DFT results

Q: What does at 0 K, r2SCAN give for LaSbO2Cl2 in Cm?
A: The largest clamped electro-optic coefficient is 9.89 pm/V, the n³r^S in the optimum orientation is 96.8 pm/V and the max. n³r^S/ε (ε parallel to the field) is 5.99 pm/V.

Q: What does r2SCAN linear response give for monoclinic PbFe2Te4 in C2/m?
A: The magnon bandwidth from linear-response theory is 188 meV, the Weiss constant θ from linear-response J_ij is -1869 K and the linear-response magnon speed is 80.3 km/s.

Task: estimate the DFT (r2SCAN) result for tetragonal BaLa2Mo2O3N4 in I4/mmm.
Answer: volumetric mass density 7.12 g/cm^3, atomisation energy per atom 5.98 eV per atom and density of states at the Fermi level 0.14 per eV per atom

Q: What does DFT (r2SCAN) give for cubic MnPd2As in Fm-3m?
A: The magnetic moment per atom is 1.09 μB/atom.

Q: What does DFT (PBEsol) give for BaIr in P63/mmc?
A: The volumetric mass density is 9.40 g/cm^3 and the density of states at the Fermi level is 0.45 per eV per atom.

Task: estimate the PET-MAD-S 1.6 (machine-learned potential) result for lithium fluoride (under uniaxial strain of +3% in the [001] direction, other dimensions fixed).
Answer: E(ε) − E(0) 2.545 meV/atom and longitudinal stress in uniaxial tension (+) or compression (−) 3.156 GPa

Q: What does DFT-LDA give for trigonal TaWN in P3m1?
A: The theoretical band gap E_g is 0.00 eV.

Q: What does hybrid DFT (HSE06) give for orthorhombic Cs2CdTe2 in Ibam?
A: The theoretical minimum direct band gap is 2.87 eV.